First-principles data

## Cu8Zn2Al (Immm)
r2SCAN meta-GGA results
formation energy relative to the convex hull: 82 meV atom⁻¹
E_coh per atom: 3.47 eV atom⁻¹
DOS at the Fermi level: 0.32 per eV per atom
band value of the electronic specific heat coefficient: 8.2 mJ/(mol K²)
density: 7.93 g/cm³

## BaAg6Ga2 (P4/mmm)
r2SCAN meta-GGA results
formation energy relative to the convex hull: 36 meV atom⁻¹
E_coh per atom: 2.93 eV atom⁻¹
DOS at the Fermi level: 0.38 per eV per atom
band value of the electronic specific heat coefficient: 8.10 mJ/(mol K²)
density: 8.20 g/cm³

## Ni6GeTe2 (I4mm)
r2SCAN meta-GGA results
formation energy relative to the convex hull: 50 meV atom⁻¹
E_coh per atom: 4.21 eV atom⁻¹
DOS at the Fermi level: 0.56 per eV per atom
band value of the electronic specific heat coefficient: 11.79 mJ/(mol K²)
density: 8.72 g/cm³
DFT+SOC formation energy: -0.166 eV atom⁻¹

## Mg3Rh3Ge (R-3m)
r2SCAN meta-GGA results
formation energy relative to the convex hull: 22 meV atom⁻¹
E_coh per atom: 4.19 eV atom⁻¹
DOS at the Fermi level: 0.16 per eV per atom
band value of the electronic specific heat coefficient: 2.66 mJ/(mol K²)
density: 6.75 g/cm³

## Ag3CuF8 (C222)
r2SCAN meta-GGA results
formation energy relative to the convex hull: 90 meV atom⁻¹
E_coh per atom: 3.00 eV atom⁻¹
DOS at the Fermi level: 0.20 per eV per atom
band value of the electronic specific heat coefficient: 5.6 mJ/(mol K²)
density: 4.71 g/cm³

## Y3PdAu2In3 (P-62m)
r2SCAN meta-GGA results
formation energy relative to the convex hull: 0.0 meV atom⁻¹
E_coh per atom: 4.30 eV atom⁻¹
DOS at the Fermi level: 0.43 per eV per atom
band value of the electronic specific heat coefficient: 9.09 mJ/(mol K²)
density: 9.17 g/cm³
DFT+SOC formation energy: -0.926 eV atom⁻¹

## CuZn3 (Cmcm)
r2SCAN meta-GGA results
formation energy relative to the convex hull: 18 meV atom⁻¹
E_coh per atom: 2.15 eV atom⁻¹
DOS at the Fermi level: 0.21 per eV per atom
band value of the electronic specific heat coefficient: 2.00 mJ/(mol K²)
density: 8.19 g/cm³

## Sc3AgO (Pm-3m)
r2SCAN meta-GGA results
formation energy relative to the convex hull: 38 meV atom⁻¹
E_coh per atom: 5.00 eV atom⁻¹
DOS at the Fermi level: 0.75 per eV per atom
band value of the electronic specific heat coefficient: 8.85 mJ/(mol K²)
density: 5.08 g/cm³

## RhSbSe (Pmn21)
r2SCAN meta-GGA results
formation energy relative to the convex hull: 13 meV atom⁻¹
E_coh per atom: 4.13 eV atom⁻¹
DOS at the Fermi level: 0.06 per eV per atom
band value of the electronic specific heat coefficient: 0.45 mJ/(mol K²)
density: 8.09 g/cm³
DFT+SOC formation energy: -0.620 eV atom⁻¹
experiment: RhSbSe (pyrite type, P213): density 8.56 g/cm³ (298 K, ordered, X-ray density)

## YPt8Sb2 (C2/m)
r2SCAN meta-GGA results
formation energy relative to the convex hull: 83 meV atom⁻¹
E_coh per atom: 5.48 eV atom⁻¹
DOS at the Fermi level: 0.49 per eV per atom
band value of the electronic specific heat coefficient: 12.6 mJ/(mol K²)
density: 15.6 g/cm³
DFT+SOC formation energy: -0.467 eV atom⁻¹

## Y2VRu3 (P63/mmc)
r2SCAN meta-GGA results
formation energy relative to the convex hull: 0.0 meV atom⁻¹
E_coh per atom: 5.65 eV atom⁻¹
DOS at the Fermi level: 0.64 per eV per atom
band value of the electronic specific heat coefficient: 9.06 mJ/(mol K²)
density: 8.39 g/cm³

## ZrVAl6 (P4/mmm)
r2SCAN meta-GGA results
formation energy relative to the convex hull: 34 meV atom⁻¹
E_coh per atom: 4.39 eV atom⁻¹
DOS at the Fermi level: 0.26 per eV per atom
band value of the electronic specific heat coefficient: 4.80 mJ/(mol K²)
density: 3.96 g/cm³